Task: estimate the r2SCAN+U result for Tb2Ru2O7 in Fd-3m (remark: 4f moments left out; the magnetic order is undecided).
Answer: maximum local moment m_max 1.28 μB and spontaneous magnetization 0.00 T

Task: estimate the r2SCAN+rVV10 result for Mn4Na3Te6 in C2/m.
Answer: density of states at the Fermi energy 0.28 per eV per atom

Task: estimate the r2SCAN result for S2Se2SnV in Pm (under an applied pressure of 6 GPa).
Answer: total magnetic moment per atom 0.19 μB/atom

Task: estimate the r2SCAN+U result for geigerite (Mn5(HAsO4)2(AsO4)2·10H2O).
Answer: density-of-states mass of conduction electrons 0.41 m₀, effective DOS Nc (T = 300 K) 6.6e+18 cm⁻³, separation between the lowest conduction band and the next one of the same spin 1.41 eV, E_CBM(opposite spin) − E_CBM 0.02 eV, hole effective mass mh* 3.1 m₀ and hole DOS effective mass 3.6 m₀